At the r2SCAN+rVV10 level, Na3Sc2UTe6 (C2/m) shows a ΔE$_{hull}$ of 10 meV per atom, an energy of cohesion of 4.05 eV atom⁻¹, a ρ$_{calc}$ of 5.37 g cm⁻³ and a heat of formation with spin-orbit effects included of -1.299 eV atom⁻¹.